r2SCAN meta-GGA gives Ba4Nd2Cu2O9 [P-4n2] a cell volume of 555.2 Å³ and a number of formula units Z of 2.

r2SCAN meta-GGA predicts that monoclinic Zn14As2S17 [Cm, #8] has a unit-cell volume (Z = 2) of 1358 Å³.

OFR2 predicts that tetragonal Y3AuZn2 [P4/mmm, #123] has a unit cell volume of 132.8 Å³, a number of formula units Z of 1 and a volume per atom of 22.13 Å³.

BEEF-vdW gives α-MoSi2 [I4/mmm, #139] a volume of the unit cell (6 atoms) of 81.12 Å³ and a volume per atom of 13.52 Å³.

r2SCAN meta-GGA gives tetragonal Ca2CrNi3P4 [P-4m2, #115] a volume of the conventional unit cell (10 atoms) of 148.7 Å³.

BLYP predicts that tetragonal CsSrBi [P4/nmm, #129] has a unit cell volume of 325.0 Å³, a number of formula units Z of 2 and a volume per atom of 54.16 Å³.

r2SCAN meta-GGA gives orthorhombic Mg3Hf2ZrIr3Al3 [Imm2, #44] a volume of the unit cell (24 atoms) of 393.1 Å³.

DFT (PBEsol) gives tetragonal Mg2Rh2Si [P4/mbm, #127] a unit cell volume of 158.0 Å³, a number of atoms in the cell of 10 and a volume per atom of 15.80 Å³.